- trigonal MoSnPtSe6 in P3m1: PBEsol+DMFT γ_el 5.382 mJ/(mol K²)
- Co4Pt in Immm, on the lattice of Co4Ni: PBEsol+DMFT γ_el 51.10 mJ/(mol K²)